When Ac2SnO (space group P3121) is calculated with r²SCAN, the net spin moment is 0.00 μ_B/atom.